Calculated properties

[r²SCAN] monoclinic Au2CsF7 [No. 9]: volume of the unit cell = 760.8 Å³, number of atoms in the cell = 40
[r²SCAN] orthorhombic ClCuLaNb2O7 [No. 55]: volume of the unit cell = 709.4 Å³, number of formula units Z = 4